Computed values

CaYIr in F-43m, #216 | HSE | calculated E_gap: 0.0 eV